With PBEsol, we obtain for HgMn4O5 (I4/m) (remark: another spin order may be lower) a net moment per formula unit of 19.11 μB.